Computed values

## NaLi3(NH2)4 [I-4]
DFT-r2SCAN results
ab-plane hole mass: 3.5 m_0

## C₂₂H₁₂N₆NiS₄ [P1̄]
r2SCAN+rVV10 results
hole mass m_h at 9 degrees from [101̄]: 0.99 m_0
effective hole mass at 24 degrees from the direction perpendicular to the a–c plane: 4.8 m_0

## ordered Rb₀.₅K₁.₅CdPb [Pm]
DFT-r2SCAN results
hole mass m_h at 5 degrees from [101̄]: 0.42 m_0
hole effective mass along the b axis: 1.0 m_0
hole mass m_h at 6 degrees from [101]: 2.7 m_0

## BaLaInSe₄ [P2₁/m]
r2SCAN+rVV10 results
hole effective mass along the b axis: 0.24 m_0
m_h* (⊥ bc plane): 3.0 m_0
c-axis hole mass m_h,c: 3.4 m_0